DFT results

V3MoO6 [R32]
functional: r2SCAN
volume of the conventional unit cell (hexagonal axes, Z = 6): 615.0 Å³
volume per atom: 10.25 Å³

TiPtNi₂Si₄ [Pm]
functional: PBEsol
volume of the conventional unit cell: 106.9 Å³
number of formula units Z: 1